Computed values

MoIr (#221); TPSS (remark: doubtful: it includes the strain energy of another functional's geometry); relative energy vs. the Pmma polymorph 673.5 meV per atom